{"compound": "a-Al0.7Ba0.3O1.35/4H-SiC", "method": "r²SCAN with hybrid band edges", "remark": "a learned potential made the glass; this method failed a lab check: barrier for electrons", "conduction band offset (Al0.7Ba0.3O1.35 relative to 4H-SiC) [eV]": 1.211}